First-principles data

[linear response in r²SCAN] TaPdPt2 (space group Pmmn): EPC constant λ calculated with r2SCAN = 0.27
[linear response in r²SCAN] Bi₂Ac (space group #12): EPC constant λ calculated with r2SCAN = 0.55